compound & space group & functional & spin splitting of the conduction band edge (HSE06+G0W0) [eV] & VBM spin splitting (G0W0, HSE06 starting point) [eV] \\
\hline
Fe$_3$O$_4$ & Imma & G₀W₀@HSE06 & 0.98 & 1.85 \\